Simulation summary

1. orthorhombic YPt4 in Imma: r²SCAN, with independent particles extinction coefficient κ of the film at a wavelength of 193 nm 2.08, 193 nm refractive index (RI) of the film 1.58
2. β-gallia in C2/m: r²SCAN with the gap of HSE06, with independent particles extinction coefficient κ of the film at a wavelength of 193 nm 0.27, 193 nm refractive index (RI) of the film 2.10